First-principles data

compound, symmetry, case, theory, remark, result
(11-21) YbCd2Sb2 surface, No. 164, Cd termination above Sb, r²SCAN+rVV10, -, displacement of surface cadmium atoms away from the middle of the slab -0.51 Å
Ba4CaSn3O12, Im-3m, -, r²SCAN, -, unscreened plasma energy of the conduction electrons 1.48 eV; lowest plasmon frequency 1.21 eV; extent of the optically clear region above the plasmon energy 4.26 eV; solar absorptance of an opaque sample 84 %; T_lum (film thickness 10 nm) 97 %; average interband ε₂ between 800 and 2500 nm 2.1
Ti2Au8Al, No. 71, -, r²SCAN, -, average partial charge on titanium by Bader partitioning 1.61 e; average partial charge on gold by Bader partitioning -0.65 e; average partial charge on aluminum by Bader partitioning 1.99 e
NaHg, No. 166, at 4 gigapascals, LDA, "doubtful: the average over energy may be far from the value at the Fermi level itself, and can even change the other way", N(E) within ~0.4 eV of EF 0.368 states/eV per atom